Simulation summary

When PtCoW in Imm2 is calculated with DFT-PBEsol, the unit cell volume is 80.90 Å³, the number of atoms in the cell is 6 and the volume per atom is 13.48 Å³.

When GaAl3Bi4O12 in P2 is calculated with SevenNet-0 (machine-learned potential), the unit cell volume is 280.4 Å³, the number of formula units Z is 1 and the volume per atom is 14.02 Å³.

We ran DFT (r2SCAN) on GeSeS in P4/mbm and found that its unit cell volume (Z = 4) is 251.6 Å³.

When FeSc2SiGe in C2/m is calculated with DFT (LDA), the unit cell volume (20 atoms) is 312.9 Å³.